[r2SCAN] Al2Ca3Sb4 (space group Pnnm): B0 = 42 GPa
[r2SCAN+rVV10] C10H18CoN2O8 (space group P2_1/c): B0 = 21 GPa
[r2SCAN] Ba2BiCoO6 (space group I4/mmm): B0 = 118 GPa
[r2SCAN] Zr2IrPt3Si4 (space group P-4m2): B0 = 205 GPa